Computed values

Q: What does r2SCAN give for IrCo2 (C2/m, #12)?
A: The total magnetic moment is 4.28 μB/formula unit.

Task: estimate the HSE06 result for LiScGeO4 (Pnma, #62).
Answer: net moment 0.00 μB/formula unit

Task: estimate the r2SCAN result for La2GaFeO6 (R-3) (remark: not the ground state).
Answer: magnetic moment 5.0 μB per formula unit

Q: What does r2SCAN give for MgCd4O5 (I-4, #82)?
A: The net moment is 0.00 μB per formula unit.